DFT results

Within r2SCAN meta-GGA, Au$_2$CuPd (space group #123) is found to have an elastic constant (C11) of 199 GPa, an elastic constant (C12) of 145 GPa, an elastic constant (C13) of 148 GPa, an elastic constant (C33) of 192 GPa, an elastic constant (C44) of 56.0 GPa and an elastic constant (C66) of 53.2 GPa.

Within r2SCAN meta-GGA, Sc2Hf (space group C2/m) is found to have an elastic constant (C46) of -0.9 GPa.

ordered Hf$_{1.5}$Zr$_{1.5}$In (space group #47) was studied in r2SCAN meta-GGA, where its elastic constant (C44) equals 80.9 GPa, its elastic constant (C55) equals 85.4 GPa and its elastic constant (C66) equals 75.4 GPa.

Within r2SCAN meta-GGA, ZnPd$_3$Ba$_2$ (space group #25) is found to have an elastic constant (C44) of 16.4 GPa, an elastic constant (C55) of 18.9 GPa and an elastic constant (C66) of 20.2 GPa.

C$_{10}$H$_9$BrO$_5$ (space group #2) was studied in r²SCAN+rVV10, where its elastic constant (C11) equals 20.1 GPa, its elastic constant (C12) equals 8.5 GPa, its elastic constant (C13) equals 7.6 GPa, its elastic constant (C22) equals 28.4 GPa, its elastic constant (C23) equals 9.6 GPa and its elastic constant (C33) equals 33.7 GPa.

Within r2SCAN meta-GGA, Ho$_2$CuS$_2$O$_{14}$Te$_2$ (space group #2) is found to have an elastic constant (C44) of 37.7 GPa, an elastic constant (C55) of 51.8 GPa, an elastic constant (C66) of 32.9 GPa, an elastic constant (C14) of 7.5 GPa, an elastic constant (C15) of 1.5 GPa and an elastic constant (C16) of 11.4 GPa.

IrLa$_4$Si$_3$ (space group #25) was studied in r2SCAN meta-GGA, where its elastic constant (C44) equals 32.7 GPa, its elastic constant (C55) equals 17.0 GPa and its elastic constant (C66) equals 43.4 GPa.

Y4Ni4In (space group C2/m) was studied in r2SCAN meta-GGA, where its elastic constant (C11) equals 101 GPa, its elastic constant (C12) equals 80.1 GPa, its elastic constant (C13) equals 66.5 GPa, its elastic constant (C22) equals 105 GPa, its elastic constant (C23) equals 87.5 GPa and its elastic constant (C33) equals 96.4 GPa.

Within r²SCAN+U, Fe$_2$CaSi$_4$O$_{12}$ (space group #5) is found to have an elastic constant (C11) of 208 GPa, an elastic constant (C12) of 77.2 GPa, an elastic constant (C13) of 62.6 GPa, an elastic constant (C22) of 191 GPa, an elastic constant (C23) of 74.9 GPa and an elastic constant (C33) of 271 GPa.

In$_2$RhLa (space group #63) was studied in r2SCAN meta-GGA, where its elastic constant (C44) equals 44.4 GPa, its elastic constant (C55) equals 61.4 GPa and its elastic constant (C66) equals 13.7 GPa.

Cr$_2$ScBi$_3$O$_{12}$ (space group #15) was studied in r2SCAN meta-GGA, where its elastic constant (C46) equals -4.5 GPa.

AlYBa$_2$Se$_5$ (space group #2) was studied in r²SCAN+rVV10, where its elastic constant (C24) equals 0.3 GPa, its elastic constant (C25) equals -0.9 GPa, its elastic constant (C26) equals 4.3 GPa, its elastic constant (C34) equals 0.2 GPa, its elastic constant (C35) equals -2.9 GPa and its elastic constant (C36) equals 2.7 GPa.

Sr2LaAl2Sb4 (space group C2/m) was studied in r²SCAN+rVV10, where its elastic constant (C46) equals -7.4 GPa.

Within r²SCAN+rVV10, ordered Ba$_{0.25}$Sr$_{0.25}$Ca$_{0.5}$Te (space group #10) is found to have an elastic constant (C44) of 31.0 GPa, an elastic constant (C55) of 31.1 GPa, an elastic constant (C66) of 23.2 GPa, an elastic constant (C15) of -10.0 GPa, an elastic constant (C25) of 10.1 GPa and an elastic constant (C35) of 0.1 GPa.

Within r2SCAN meta-GGA, sulphohalite (Na$_6$S$_2$O$_8$ClF) is found to have an elastic constant (C11) of 86.3 GPa, an elastic constant (C12) of 27.0 GPa and an elastic constant (C44) of 30.1 GPa.

Within r2SCAN meta-GGA, Sn$_3$Pd$_2$IrLa$_3$ (space group #189) is found to have an elastic constant (C11) of 146 GPa, an elastic constant (C12) of 55.8 GPa, an elastic constant (C13) of 74.9 GPa, an elastic constant (C33) of 162 GPa and an elastic constant (C44) of 47.6 GPa.

Al$_2$Sr$_2$O$_5$ (space group #46) was studied in r2SCAN meta-GGA, where its elastic constant (C44) equals 57.7 GPa, its elastic constant (C55) equals 88.9 GPa and its elastic constant (C66) equals 65.9 GPa.

Cu8O7 (space group Cm) was studied in r2SCAN meta-GGA, where its elastic constant (C44) equals 5.8 GPa, its elastic constant (C55) equals 49.9 GPa, its elastic constant (C66) equals 7.7 GPa, its elastic constant (C15) equals -39.6 GPa, its elastic constant (C25) equals -16.8 GPa and its elastic constant (C35) equals 11.6 GPa.

C10H10LiNO3 (space group C2, #5) was studied in r²SCAN+rVV10, where its elastic constant (C11) equals 28.6 GPa, its elastic constant (C12) equals 15.6 GPa, its elastic constant (C13) equals 11.5 GPa, its elastic constant (C22) equals 26.0 GPa, its elastic constant (C23) equals 7.6 GPa and its elastic constant (C33) equals 22.2 GPa.

Within r2SCAN meta-GGA, YSiBO$_5$ (space group #144) is found to have an elastic constant (C11) of 280 GPa, an elastic constant (C12) of 107 GPa, an elastic constant (C13) of 116 GPa, an elastic constant (C33) of 296 GPa, an elastic constant (C44) of 82.9 GPa and an elastic constant (C14) of -1.4 GPa.

Ir$_5$La$_8$Sr (space group #12) was studied in r2SCAN meta-GGA, where its elastic constant (C11) equals 58.7 GPa, its elastic constant (C12) equals 31.1 GPa, its elastic constant (C13) equals 28.1 GPa, its elastic constant (C22) equals 74.9 GPa, its elastic constant (C23) equals 29.1 GPa and its elastic constant (C33) equals 52.8 GPa.

Within r²SCAN+rVV10, Sr3Bi2 (space group R-3) is found to have an elastic constant (C15) of -0.3 GPa.

ScSiSe3 (space group R-3) was studied in r²SCAN+rVV10, where its elastic constant (C11) equals 108 GPa, its elastic constant (C12) equals 25.8 GPa, its elastic constant (C13) equals 10.4 GPa, its elastic constant (C33) equals 33.2 GPa, its elastic constant (C44) equals 9.4 GPa and its elastic constant (C14) equals -0.1 GPa.

Within r2SCAN meta-GGA, Nb2V3Mo2 (space group R-3m) is found to have an elastic constant (C11) of 257 GPa, an elastic constant (C12) of 153 GPa, an elastic constant (C13) of 151 GPa, an elastic constant (C33) of 248 GPa, an elastic constant (C44) of 79.8 GPa and an elastic constant (C14) of -26.8 GPa.

Within r2SCAN meta-GGA, ZnIn$_2$O$_4$ (zinc indate) (space group #62) is found to have an elastic constant (C44) of 14.2 GPa, an elastic constant (C55) of 57.7 GPa and an elastic constant (C66) of 42.7 GPa.

Within r²SCAN+rVV10, SnAg$_2$SrSeS$_3$ (space group #1) is found to have an elastic constant (C24) of -5.2 GPa, an elastic constant (C25) of 3.5 GPa, an elastic constant (C26) of -3.9 GPa, an elastic constant (C34) of -7.9 GPa, an elastic constant (C35) of 8.0 GPa and an elastic constant (C36) of -3.9 GPa.

Within r2SCAN meta-GGA, AlZnCuPd (space group #216) is found to have an elastic constant (C11) of 168 GPa, an elastic constant (C12) of 143 GPa and an elastic constant (C44) of 89.8 GPa.

TmVO4 (space group I41/a) was studied in r2SCAN meta-GGA, where its elastic constant (C11) equals 284 GPa, its elastic constant (C12) equals 137 GPa, its elastic constant (C13) equals 109 GPa, its elastic constant (C33) equals 243 GPa, its elastic constant (C44) equals 64.0 GPa and its elastic constant (C66) equals 76.8 GPa.

Sc4Ir7P6 (space group Im-3m) was studied in r2SCAN meta-GGA, where its elastic constant (C11) equals 273 GPa, its elastic constant (C12) equals 172 GPa and its elastic constant (C44) equals 90.4 GPa.

Co$_2$NiO$_6$ (space group #64) was studied in r²SCAN+U+rVV10 (remark: elastically unstable), where its elastic constant (C11) equals 366 GPa, its elastic constant (C12) equals 96.8 GPa, its elastic constant (C13) equals 26.2 GPa, its elastic constant (C22) equals 362 GPa, its elastic constant (C23) equals 10.9 GPa and its elastic constant (C33) equals 48.1 GPa.

orthorhombic zinc tin nitride (space group #33) was studied in r2SCAN meta-GGA, where its elastic constant (C44) equals 62.1 GPa, its elastic constant (C55) equals 59.4 GPa and its elastic constant (C66) equals 69.7 GPa.

In$_2$Pt$_6$B (space group #225) was studied in r2SCAN meta-GGA (remark: elastically unstable), where its elastic constant (C11) equals 257 GPa, its elastic constant (C12) equals 187 GPa and its elastic constant (C44) equals -9.8 GPa.